Calculated properties

potassium hexaiodotellurate (space group Fm-3m) / HSE06 / conventional cell volume (36 atoms): 1619 Å³ / volume per atom: 44.96 Å³
LiH$_{2}$OCl (space group Cmcm) / PET-OMat-S (machine-learned potential) / cell volume V: 451.0 Å³ / number of atoms in the cell: 40
InAl$_{4}$Sb$_{4}$As (space group Cm) / r²SCAN / cell volume: 580.2 Å³ / number of formula units Z: 2 / volume per atom: 29.01 Å³
Ce$_{2}$Se$_{2}$BrCl (space group P-4m2) / GGA-PBEsol / cell volume V: 145.5 Å³ / number of atoms in the cell: 6 / volume per atom: 24.24 Å³
Te (space group P3121) / PBEsol+D3 (remark: doubtful: it relaxed to a cell whose proportions differ from the given one's by over 8%) / unit-cell volume: 92.68 Å³ / number of atoms in the cell: 3
SnGe4Se2Te3 (space group Cm) / GGA-PBEsol / cell volume: 505.1 Å³ / number of formula units Z: 2 / volume per atom: 25.25 Å³
U$_{2}$Pt$_{2}$In (space group P4/mbm) / r²SCAN / conventional cell volume (10 atoms): 226.1 Å³
Pd$_{2}$Cu$_{4}$Ag (space group Cm) / PET-OMat-S (machine-learned potential) / unit-cell volume (14 atoms): 192.2 Å³